DFT results

When a single phosphorus impurity atom in cubic Al (aluminium) (Fm$\bar{3}$m, No. 225) is calculated with r2SCAN (remark: it replaces Al), the E$_{sol}$ relative to the pure solute element is 0.61 eV, the dissolution energy at saturation is 2.10 eV, the solute relaxation volume is -2.0 Å³ per solute atom and the binding energy E$_{b}$ of the most strongly bound adjacent solute–vacancy pair is 0.19 eV.
When a dilute W solute in beta-Sn (I41/amd) is calculated with r2SCAN (remark: it replaces Sn), the E$_{sol}$ relative to the pure solute element is 3.00 eV, the solute relaxation volume is -8.5 Å³ per solute atom, the magnetic moment m of the solute is 0.9 μ_B and the binding energy E$_{b}$ of the most strongly bound adjacent solute–vacancy pair is -0.06 eV.
We ran r2SCAN on a dilute Si solute in ZrTi3N4 (Pm-3m) (remark: it replaces Zr; with a chemical potential of -2.88 eV for the replaced atom) and found that its E$_{sol}$ relative to the pure solute element is 0.21 eV.
When a single aluminum impurity atom in tetragonal Hf$_{2}$PdSb$_{3}$ (P$\bar{4}$m2, No. 115) is calculated with r2SCAN (remark: it replaces Pd; with a chemical potential of -1.09 eV for the replaced atom), the E$_{sol}$ relative to the pure solute element is -1.01 eV.
When a single aluminum impurity atom in tetragonal B$_{2}$Rh$_{5}$Sc$_{2}$Zn (P4/mbm, No. 127) is calculated with r2SCAN (remark: it replaces Zn; with a chemical potential of -1.38 eV for the replaced atom), the E$_{sol}$ relative to the pure solute element is -2.68 eV.
When a single copper impurity atom in tiemannite (mercury(II) selenide) is calculated with r2SCAN+rVV10 (remark: it replaces Hg; with a chemical potential of -0.46 eV for the replaced atom), the E$_{sol}$ relative to the pure solute element is -0.04 eV.
When a dilute Si solute in epsilon-Fe2N (P-31m) is calculated with r2SCAN (remark: it replaces Fe; with a chemical potential of -0.04 eV for the replaced atom), the E$_{sol}$ relative to the pure solute element is 0.56 eV.
We ran r2SCAN on a single lanthanum impurity atom in hexagonal pentatitanium trisilicide (remark: it replaces Ti; with a chemical potential of -0.71 eV for the replaced atom) and found that its E$_{sol}$ relative to the pure solute element is 1.77 eV.